DFT results

r2SCAN run on CaLaZnGe (F-43m) finished: elastic stiffness C11 = 79.5 GPa, elastic stiffness C12 = 38.5 GPa, elastic stiffness C44 = 38.2 GPa
r2SCAN+U+rVV10 run on NiMn2O8 (P-3) finished: elastic stiffness C15 = 0.9 GPa
r2SCAN+rVV10 run on C15H12F2O2 (P-1) finished: elastic stiffness C24 = 0.8 GPa, elastic stiffness C25 = 1.3 GPa, elastic stiffness C26 = -2.4 GPa, elastic stiffness C34 = 2.2 GPa, elastic stiffness C35 = 3.2 GPa, elastic stiffness C36 = 0.3 GPa
r2SCAN+U run on LaCr(PO4)2 (P-3) finished: elastic stiffness C11 = 128 GPa, elastic stiffness C12 = 6.6 GPa, elastic stiffness C13 = 60.6 GPa, elastic stiffness C33 = 191 GPa, elastic stiffness C44 = 78.9 GPa, elastic stiffness C14 = 19.8 GPa
r2SCAN run on Mg2Hf2Ti (I4/mmm) finished: elastic stiffness C11 = 162 GPa, elastic stiffness C12 = 23.2 GPa, elastic stiffness C13 = 41.8 GPa, elastic stiffness C33 = 109 GPa, elastic stiffness C44 = 58.9 GPa, elastic stiffness C66 = 22.4 GPa
r2SCAN run on La2PdGa3 (Fmmm) finished: elastic stiffness C11 = 64.5 GPa, elastic stiffness C12 = 61.9 GPa, elastic stiffness C13 = 66.0 GPa, elastic stiffness C22 = 133 GPa, elastic stiffness C23 = 50.6 GPa, elastic stiffness C33 = 135 GPa
r2SCAN run on Y2MgHfO6 (P2_1/c) finished: elastic stiffness C11 = 292 GPa, elastic stiffness C12 = 117 GPa, elastic stiffness C13 = 102 GPa, elastic stiffness C22 = 326 GPa, elastic stiffness C23 = 121 GPa, elastic stiffness C33 = 198 GPa
r2SCAN+U run on MgCr2O6 (Amm2) finished: elastic stiffness C44 = 11.4 GPa, elastic stiffness C55 = 4.8 GPa, elastic stiffness C66 = 24.1 GPa
r2SCAN run on CuTa2O6 (Immm) finished: elastic stiffness C44 = 65.2 GPa, elastic stiffness C55 = 90.7 GPa, elastic stiffness C66 = 91.2 GPa
r2SCAN run on MoCr2Si6 (C222) finished: elastic stiffness C11 = 433 GPa, elastic stiffness C12 = 75.2 GPa, elastic stiffness C13 = 114 GPa, elastic stiffness C22 = 444 GPa, elastic stiffness C23 = 118 GPa, elastic stiffness C33 = 449 GPa
r2SCAN run on Ti2V2C3 (C2/m) finished: elastic stiffness C44 = 163 GPa, elastic stiffness C55 = 140 GPa, elastic stiffness C66 = 185 GPa, elastic stiffness C15 = 34.2 GPa, elastic stiffness C25 = -11.3 GPa, elastic stiffness C35 = 34.4 GPa
r2SCAN+rVV10 run on PtP2S6 (C2) finished: elastic stiffness C11 = 116 GPa, elastic stiffness C12 = 30.9 GPa, elastic stiffness C13 = 5.8 GPa, elastic stiffness C22 = 117 GPa, elastic stiffness C23 = 6.2 GPa, elastic stiffness C33 = 34.9 GPa
r2SCAN run on Sr5Ir3O12 (P-62m) finished: elastic stiffness C11 = 193 GPa, elastic stiffness C12 = 91.0 GPa, elastic stiffness C13 = 65.6 GPa, elastic stiffness C33 = 293 GPa, elastic stiffness C44 = 58.1 GPa
r2SCAN+U run on ZnNiP2O7 (P21/c) finished: elastic stiffness C46 = -17.3 GPa
r2SCAN run on Sr3Au2Al4 (C2/m) finished: elastic stiffness C11 = 71.9 GPa, elastic stiffness C12 = 35.9 GPa, elastic stiffness C13 = 36.1 GPa, elastic stiffness C22 = 91.4 GPa, elastic stiffness C23 = 36.0 GPa, elastic stiffness C33 = 69.5 GPa
r2SCAN run on Sr3La4O9 (Cc) finished: elastic stiffness C11 = 143 GPa, elastic stiffness C12 = 78.3 GPa, elastic stiffness C13 = 50.4 GPa, elastic stiffness C22 = 162 GPa, elastic stiffness C23 = 72.3 GPa, elastic stiffness C33 = 193 GPa
r2SCAN run on Ta4C2PS (P-6m2) finished: elastic stiffness C11 = 365 GPa, elastic stiffness C12 = 118 GPa, elastic stiffness C13 = 179 GPa, elastic stiffness C33 = 389 GPa, elastic stiffness C44 = 139 GPa
r2SCAN run on Sc4FeBi (C2/c) finished: elastic stiffness C11 = 117 GPa, elastic stiffness C12 = 21.7 GPa, elastic stiffness C13 = 35.2 GPa, elastic stiffness C22 = 104 GPa, elastic stiffness C23 = 44.5 GPa, elastic stiffness C33 = 106 GPa
r2SCAN run on Tc2P3 (C2/m) finished: elastic stiffness C11 = 394 GPa, elastic stiffness C12 = 121 GPa, elastic stiffness C13 = 106 GPa, elastic stiffness C22 = 319 GPa, elastic stiffness C23 = 85.7 GPa, elastic stiffness C33 = 442 GPa
r2SCAN run on Ag3Zn4Al2 (C2/m) finished: elastic stiffness C44 = 28.5 GPa, elastic stiffness C55 = 25.3 GPa, elastic stiffness C66 = 23.4 GPa, elastic stiffness C15 = 18.9 GPa, elastic stiffness C25 = -2.2 GPa, elastic stiffness C35 = 16.6 GPa
r2SCAN run on YAgSnS4 (Imma) finished: elastic stiffness C44 = 26.4 GPa, elastic stiffness C55 = 32.3 GPa, elastic stiffness C66 = 12.7 GPa
r2SCAN+rVV10 run on C8H7BrO (Cc) finished: elastic stiffness C44 = 3.7 GPa, elastic stiffness C55 = 5.2 GPa, elastic stiffness C66 = 2.2 GPa, elastic stiffness C15 = -4.1 GPa, elastic stiffness C25 = -1.3 GPa, elastic stiffness C35 = 1.2 GPa
r2SCAN run on Ca2MnPd4Ge3 (P-4m2) finished: elastic stiffness C11 = 125 GPa, elastic stiffness C12 = 65.8 GPa, elastic stiffness C13 = 95.6 GPa, elastic stiffness C33 = 136 GPa, elastic stiffness C44 = 35.3 GPa, elastic stiffness C66 = 23.9 GPa
r2SCAN+rVV10 run on AlPSe2S2 (P222) finished: elastic stiffness C44 = 2.7 GPa, elastic stiffness C55 = 8.0 GPa, elastic stiffness C66 = 0.3 GPa